Calculated properties

Q: What does r2SCAN give for Nb2IrPd (P4/mmm)?
A: The nearest-neighbour Nb–Ir distance is 2.78 angstrom and the shortest Pd–Pd distance is 2.83 angstrom.

Task: estimate the r2SCAN result for La₂Ni₉Al (Cmmm).
Answer: ρλ along the worst axis 17.9 ×10⁻¹⁶ Ω m² and spin polarization of the current 21 %